| Compound | Space group | Theory | Result |
|---|---|---|---|
| tetragonal AgSn$_3$Te$_4$ | I4/mmm, No. 139 | r2SCAN+rVV10 | Ag-4d N(E$_F$) per eV per Ag atom 0.18; Sn-5s N(E$_F$) per eV per Sn atom 0.18; Sn-5p N(E$_F$) per eV per Sn atom 0.15; Te-5s N(E$_F$) per eV per Te atom 0.016; Te-5p N(E$_F$) per eV per Te atom 0.47 |
| cubic Cu$_3$TiSe$_4$ | P$\bar{4}$3m, No. 215 | DFT-r2SCAN | Cu-3d N(E$_F$) per eV per Cu atom 1.09; Ti-3d N(E$_F$) per eV per Ti atom 0.89; Se-4p N(E$_F$) per eV per Se atom 1.09 |
| orthorhombic Ti$_6$RhGa$_5$ | Immm, No. 71 | DFT-r2SCAN | Ti-3d N(E$_F$) per eV per Ti atom 0.94; Rh-4d N(E$_F$) per eV per Rh atom 0.61; Ga-4s N(E$_F$) per eV per Ga atom 0.024; Ga-4p N(E$_F$) per eV per Ga atom 0.16 |
| triclinic Hf$_2$Ti$_4$TaNb$_2$ | P$\bar{1}$, No. 2 | DFT-r2SCAN | Hf-5d N(E$_F$) per eV per Hf atom 0.87; Ti-3d N(E$_F$) per eV per Ti atom 1.02; Ta-5d N(E$_F$) per eV per Ta atom 0.79; Nb-4d N(E$_F$) per eV per Nb atom 0.72 |
| monoclinic Na$_2$UHf$_2$Te$_6$ | C2/m, No. 12 | r2SCAN+rVV10 | U-6d N(E$_F$) per eV per U atom 0.68; U-5f N(E$_F$) per eV per U atom 0.25; Hf-5d N(E$_F$) per eV per Hf atom 1.07; Te-5s N(E$_F$) per eV per Te atom 0.005; Te-5p N(E$_F$) per eV per Te atom 0.082 |
| orthorhombic YPt$_5$ | Cmmm, No. 65 | DFT-r2SCAN | Y-4d N(E$_F$) per eV per Y atom 0.15; Pt-5d N(E$_F$) per eV per Pt atom 1.04 |
| hexagonal TaMnB | P$\bar{6}$2m, No. 189 | DFT-r2SCAN | Ta-5d N(E$_F$) per eV per Ta atom 0.20; Mn-3d N(E$_F$) per eV per Mn atom 0.74; B-2p N(E$_F$) per eV per B atom 0.072 |
| monoclinic Y$_4$W$_2$Si$_3$C$_3$ | C2/c, No. 15 | DFT-r2SCAN | Y-4d N(E$_F$) per eV per Y atom 0.43; W-5d N(E$_F$) per eV per W atom 0.66; Si-3p N(E$_F$) per eV per Si atom 0.23; C-2p N(E$_F$) per eV per C atom 0.11 |